Simulation summary

Calculations on B2Na2Se7 (#15) with DFT-r2SCAN yield a total magnetic moment per formula unit of 0.00 μB.
With DFT-PBEsol, we obtain for CoCuFe3Pd (#38) (remark: another spin order may be lower) a total magnetic moment of 9.90 μB per formula unit.
With r²SCAN+U, we obtain for NbO6V2 (#12) a net moment per formula unit of 0.00 μB.
Calculations on Br3Mo (#221) with WC (remark: not the ground state; doubtful: the result may owe much to the strain of another method's geometry) yield a magnetic moment of 2.45 μB/formula unit.